compound	symmetry	method	remark	result
La1 Ru2 Sb2	I4/mmm	HSEsol	-	unit cell volume (Z = 2) 211.1 Å³; volume per atom 21.11 Å³
Ag2 Au1 Ti1	I4/mmm	HSE06	doubtful: it relaxed to a cell whose proportions differ from the given one's by over 8%	unit cell volume 141.3 Å³; number of formula units Z 2; volume per atom 17.66 Å³
CoRhIr	P3m1	r2SCAN	-	unit cell volume 39.42 Å³; number of formula units Z 1
Ba2 In1 Se5 Y1	Cmc2_1	PBEsol	-	unit cell volume (36 atoms) 1039 Å³
beta-Al2TiO5	Cmcm	r2SCAN	-	unit cell volume 324.8 Å³; number of formula units Z 4
NaCl-type copper(I) chloride	-	LAK	-	unit cell volume 141.9 Å³; number of atoms in the cell 8
C3 Ge1 Si4	Pm	PET-MAD-S 1.6 (machine-learned potential)	-	unit cell volume 99.70 Å³; number of formula units Z 1
Sr2SnTiO6	P4/mmm	PBEsol	-	unit cell volume (10 atoms) 126.8 Å³; volume per atom 12.68 Å³
In2 S1 Te2	Cc	r²SCAN+rVV10	-	unit cell volume (Z = 4) 659.2 Å³
Ce1 In1 Pt2	P6_3/mmc	r2SCAN	-	unit cell volume 169.9 Å³; number of formula units Z 2; volume per atom 21.24 Å³
Al2 N4 Zn1 Zr1	Pm	PBE	-	unit cell volume (8 atoms) 98.51 Å³
CuSn3	Pm-3m	PBEsol	-	unit cell volume (Z = 1) 90.35 Å³
aragonite-type lead carbonate	-	PBE	-	unit cell volume 281.9 Å³; number of formula units Z 4
germanium telluride	Pnma	LDA	-	unit cell volume 203.6 Å³; number of atoms in the cell 8
omega-tantalum	P6/mmm	HSE03	-	unit cell volume 55.47 Å³; number of atoms in the cell 3
B1 Co1 Mg1 Ni2	P4/mmm	HSE06	-	unit cell volume (Z = 1) 54.73 Å³
YAgSSe	R-3m	N12	-	unit cell volume (hexagonal axes) 538.9 Å³; number of atoms in the cell 24
Ga1 K1 O1 Se1	Pmm2	r2SCAN	-	unit cell volume 89.29 Å³; number of formula units Z 1; volume per atom 22.32 Å³
Al3 Cu2 Fe1	P4/mmm	r2SCAN	-	unit cell volume 74.76 Å³; number of formula units Z 1
Ca1 Ge1 In1 Rh3	P-6m2	HISS+SOC	-	unit cell volume (6 atoms) 110.4 Å³
GaAlAs2	R3m	r²SCAN+rVV10+SOC	-	unit cell volume (hexagonal axes) 542.8 Å³; number of atoms in the cell 24; volume per atom 22.62 Å³
Y3Sn2Si2	C2/m	r2SCAN	-	unit cell volume 335.2 Å³; number of formula units Z 2
Ge1 Sn1	P6_3mc	r2SCAN	-	unit cell volume (4 atoms) 114.9 Å³
silver bismuth sulfide	P-31m	r²SCAN+D4	-	unit cell volume 267.0 Å³; number of formula units Z 3